DFT results

- Sr8As5P (I-4): r2SCAN+rVV10 formation enthalpy -1.31 eV per atom